DFT results

Task: estimate the LDA+U result for TmPtSb (F-43m).
Answer: unit-cell volume 270.7 Å³, number of formula units Z 4 and volume per atom 22.56 Å³

Task: estimate the DFT-r2SCAN result for BaSiF6 (R-3m).
Answer: unit-cell volume (hexagonal axes, Z = 3) 313.2 Å³

Task: estimate the Stillinger-Weber (force field) result for HgCd3S4 (P3m1).
Answer: unit-cell volume 199.3 Å³, number of formula units Z 1 and volume per atom 24.91 Å³

Q: What does r2SCAN+D3(BJ) give for Sn2NbZrTe4Se4 (Pm)?
A: The unit-cell volume is 346.4 Å³ and the number of atoms in the cell is 12.

Q: What does DFT-r2SCAN give for AgCu2Lu2 (P4/mbm)?
A: The unit-cell volume is 189.8 Å³, the number of atoms in the cell is 10 and the volume per atom is 18.98 Å³.

Q: What does PET-MAD-S 1.6 (machine-learned potential) give for BiSAt (P21/m) (remark: doubtful: it relaxed to a cell whose proportions differ from the given one's by over 8%)?
A: The unit-cell volume is 224.3 Å³ and the number of formula units Z is 2.

Task: estimate the DFT-r2SCAN result for BiZn2I (P4/mmm).
Answer: unit-cell volume (Z = 1) 103.2 Å³

Task: estimate the r2SCAN+rVV10 result for RhCoLa2Si6 (Amm2).
Answer: unit-cell volume 344.8 Å³ and number of atoms in the cell 20

Q: What does DFT-HSE06 give for Mg3Zr2TiN6 (C2/m)?
A: The unit-cell volume (Z = 2) is 259.8 Å³ and the volume per atom is 10.82 Å³.

Task: estimate the DFT-r2SCAN result for VCo2Si (P63/mmc).
Answer: unit-cell volume 92.16 Å³ and number of formula units Z 2

Q: What does MACE-MPA-0 (machine-learned potential) give for Fe6PtCo (P-6m2) (remark: not the ground state)?
A: The unit-cell volume is 100.5 Å³ and the number of atoms in the cell is 8.

Q: What does DFT-r2SCAN give for Mg2TaN3 (C2/c)?
A: The unit-cell volume is 293.9 Å³ and the number of atoms in the cell is 24.

Q: What does DFT-r2SCAN give for Hf2Zr3B10 (P6/mmm)?
A: The unit-cell volume is 151.8 Å³ and the number of formula units Z is 1.

Q: What does DFT (LDA) give for L12 PdAu3 (Pm-3m)?
A: The unit-cell volume is 63.57 Å³ and the number of atoms in the cell is 4.

Q: What does DFT-PBEsol give for Au3PtKC6N6 (P312)?
A: The unit-cell volume (Z = 1) is 297.5 Å³.

Q: What does PBEsol+U give for CuYSe2 (R-3m)?
A: The unit-cell volume (hexagonal axes, 12 atoms) is 339.6 Å³.